Computed values

Crystal  Space group  Method  Result
PuIrIn5  P4/mmm  r²SCAN  energy above hull (E_hull) 0.0 meV atom⁻¹; energy of cohesion 3.65 eV/atom; density of states at the Fermi level 0.52 per eV per atom; unrenormalized Sommerfeld coefficient γ_0 8.54 mJ/(mol K²); theoretical density 10.33 g cm⁻³; formation enthalpy with spin-orbit coupling -0.437 eV/atom
InLa₅Ru₂  I4/mcm, tetragonal  r²SCAN  energy above hull (E_hull) 38 meV atom⁻¹; energy of cohesion 4.73 eV/atom; density of states at the Fermi level 0.98 per eV per atom; unrenormalized Sommerfeld coefficient γ_0 18.48 mJ/(mol K²); theoretical density 7.18 g cm⁻³
La4Ni2Zn3  C2/m  r²SCAN  energy above hull (E_hull) 39 meV atom⁻¹; energy of cohesion 3.56 eV/atom; density of states at the Fermi level 0.79 per eV per atom; unrenormalized Sommerfeld coefficient γ_0 16.74 mJ/(mol K²); theoretical density 6.95 g cm⁻³
Ir₂PdY₅  I4/mcm, tetragonal  r²SCAN  energy above hull (E_hull) 34 meV atom⁻¹; energy of cohesion 5.64 eV/atom; density of states at the Fermi level 0.88 per eV per atom; unrenormalized Sommerfeld coefficient γ_0 16.56 mJ/(mol K²); theoretical density 8.01 g cm⁻³; formation enthalpy with spin-orbit coupling -0.760 eV/atom
GaPd₁₂Sn₃  P4/mmm, tetragonal  r²SCAN  energy above hull (E_hull) 20 meV atom⁻¹; energy of cohesion 4.35 eV/atom; density of states at the Fermi level 0.59 per eV per atom; unrenormalized Sommerfeld coefficient γ_0 22.2 mJ/(mol K²); theoretical density 11.27 g cm⁻³; formation enthalpy with spin-orbit coupling -0.478 eV/atom
ordered Zn₂In₀.₅Ga₀.₅  F4̄3m, cubic  r²SCAN  energy above hull (E_hull) 120 meV atom⁻¹; energy of cohesion 1.74 eV/atom; density of states at the Fermi level 0.32 per eV per atom; unrenormalized Sommerfeld coefficient γ_0 2.28 mJ/(mol K²); theoretical density 7.24 g cm⁻³
Zr10Bi3Sb3  P-62m  r²SCAN  energy above hull (E_hull) 43 meV atom⁻¹; energy of cohesion 5.04 eV/atom; density of states at the Fermi level 0.79 per eV per atom; unrenormalized Sommerfeld coefficient γ_0 29.9 mJ/(mol K²); theoretical density 8.51 g cm⁻³; formation enthalpy with spin-orbit coupling -0.561 eV/atom
In3Ga4  I4/mmm  r²SCAN  energy above hull (E_hull) 102 meV atom⁻¹; energy of cohesion 2.55 eV/atom; density of states at the Fermi level 0.40 per eV per atom; unrenormalized Sommerfeld coefficient γ_0 6.51 mJ/(mol K²); theoretical density 6.86 g cm⁻³
BaCuSn2  Cmcm  r²SCAN  energy above hull (E_hull) 87 meV atom⁻¹; energy of cohesion 3.55 eV/atom; density of states at the Fermi level 0.31 per eV per atom; unrenormalized Sommerfeld coefficient γ_0 2.92 mJ/(mol K²); theoretical density 6.69 g cm⁻³; formation enthalpy with spin-orbit coupling -0.434 eV/atom
Ge₄La₂MgNi₃  P4̄m2, tetragonal  r²SCAN  energy above hull (E_hull) 33 meV atom⁻¹; energy of cohesion 4.58 eV/atom; density of states at the Fermi level 0.45 per eV per atom; unrenormalized Sommerfeld coefficient γ_0 10.7 mJ/(mol K²); theoretical density 7.02 g cm⁻³
La6CuAl  I4/mmm  r²SCAN  energy above hull (E_hull) 54 meV atom⁻¹; energy of cohesion 4.00 eV/atom; density of states at the Fermi level 1.01 per eV per atom; unrenormalized Sommerfeld coefficient γ_0 19.12 mJ/(mol K²); theoretical density 5.92 g cm⁻³
IrLa₂Rh  Amm2, orthorhombic  r²SCAN  energy above hull (E_hull) 48 meV atom⁻¹; energy of cohesion 5.86 eV/atom; density of states at the Fermi level 0.26 per eV per atom; unrenormalized Sommerfeld coefficient γ_0 2.48 mJ/(mol K²); theoretical density 10.01 g cm⁻³; formation enthalpy with spin-orbit coupling -0.737 eV/atom